Calculated properties

compound & symmetry & system & method & remark & result \\
\hline
C$_6$H$_5$NO$_7$PbS & P$\bar{1}$, #2 & n-type conduction & HSE06 with spin–orbit coupling & The electrons are so heavy that they may hop rather than move in bands, which the calculation assumes & absolute Seebeck coefficient S(T = 900 K) at doping level N = 1e+18 cm⁻³ -754 uV/K; absolute Seebeck coefficient S(T = 900 K) at doping level N = 1e+19 cm⁻³ -556 uV/K; absolute Seebeck coefficient S(T = 900 K) at doping level N = 1e+20 cm⁻³ -357 uV/K; absolute Seebeck coefficient S(T = 900 K) at doping level N = 1e+21 cm⁻³ -155 uV/K \\
BaNi$_2$F$_8$ & C2, #5 & - & r²SCAN+U & - & energy separation between the spin-up and spin-down valence band maxima 0.60 eV; absolute difference between majority- and minority-spin CBM energies 1.45 eV \\
Nb$_5$Ir & Cmmm, #65 & - & PET-OMat-S (machine-learned potential) & - & compression modulus 200 GPa \\
Sc$_4$Co$_2$RhGa & R$\bar{3}$m, #166 & - & r2SCAN & - & gallium electric field gradient (V$_{zz}$) -2.62 ×10²¹ V/m²; η$_Q$(Ga) 0.00; magnitude of the Ga quadrupole coupling constant 10.8 MHz; highest NQR transition frequency for Ga 5.42 MHz \\
Fe$_4$NiGa$_2$ & R$\bar{3}$m, #166 & - & r2SCAN & - & logarithmic derivative of the magnetic moment with respect to volume 0.69; bulk modulus 159 GPa \\
YSbTe & I4/mmm & - & r²SCAN+rVV10 & - & yttrium electric field gradient (V$_{zz}$) 0.80 ×10²¹ V/m²; η$_Q$(Y) 0.00; antimony electric field gradient (V$_{zz}$) -41.2 ×10²¹ V/m²; η$_Q$(Sb) 0.15; magnitude of the Sb quadrupole coupling constant 540 MHz; highest NQR transition frequency for Sb 161 MHz \\
MgV$_4$Se$_8$ & C2/m, #12 & - & HSE06 & - & calculated smallest direct band-gap energy E$_g$,dir 0.29 eV \\
Ni2SnO5 & P2/m & - & r²SCAN+U+rVV10 & the magnetic order is undecided & largest site-resolved magnetic moment 1.66 μ_B; μ$_{0M}$ 0.03 T; energy gain of the FM state over the most stable alternative spin configuration -101 meV per magnetic atom \\